Compound & Symmetry & Method & Result \\
\hline
NaBiO2 & C2/c & r2SCAN meta-GGA & conventional cell volume (16 atoms) 247.4 Å³; volume per atom 15.46 Å³ \\
AlCu2InO16W4 & C2 & DFT (PBEsol) & conventional cell volume (48 atoms) 526.2 Å³; volume per atom 10.96 Å³ \\
AgBeO4V & I-4 & DFT-LDA & conventional cell volume 170.1 Å³; number of atoms in the cell 14 \\
CLa2Se & R-3m & r2SCAN meta-GGA & conventional cell volume (hexagonal axes, 12 atoms) 298.7 Å³; volume per atom 24.89 Å³ \\
GeP2Zn & Pmm2 & r2SCAN meta-GGA & conventional cell volume 79.32 Å³; number of atoms in the cell 4 \\
N2OTi2 & I4/mmm & PBEsol+U & conventional cell volume 147.4 Å³; number of atoms in the cell 10 \\
GeSiS4 & I-4 & PET-OMat-S (machine-learned potential) & conventional cell volume 293.3 Å³; number of formula units Z 2; volume per atom 24.44 Å³ \\
In2Sb2Te5 & P-3m1 & rev-vdW-DF2 & conventional cell volume (9 atoms) 285.8 Å³ \\
face-centered cubic Pt & - & DFT-LDA & conventional cell volume 58.66 Å³; number of atoms in the cell 4; volume per atom 14.67 Å³ \\
Zr3Te4S2 & P3m1 & r2SCAN+rVV10 & conventional cell volume 254.1 Å³; number of atoms in the cell 9 \\
rock-salt PbSe & - & DFT (PBE) & conventional cell volume 243.3 Å³; number of atoms in the cell 8 \\
LaCo2BGe & I4mm & PET-OMat-S (machine-learned potential) & conventional cell volume (Z = 2) 154.6 Å³ \\